{"formula": "monoclinic LuYO2(O2)", "sg": "Cm, No. 8", "xc": "r2SCAN+U, at the ground state's structure", "estimated depth of the Ce³⁺ 5d level below the conduction band edge [eV]": 0.48}
{"formula": "cubic La3Sb5O12", "sg": "I-43m, No. 217", "xc": "PBEsol, at the ground state's structure", "estimated depth of the Ce³⁺ 5d level below the conduction band edge [eV]": 0.38}
{"formula": "monoclinic Rb3GdSc2O6", "sg": "C2/m, No. 12", "xc": "PBEsol, at the ground state's structure", "estimated depth of the Ce³⁺ 5d level below the conduction band edge [eV]": 0.23}